DFT results

* Sc6CoNiIn4 in I4/mmm: WC (remark: doubtful: it includes the strain energy of another functional's geometry) energy of mixing from Sc3CoIn2 and Sc3NiIn2 in the P4/mmm structure 0.883 meV/atom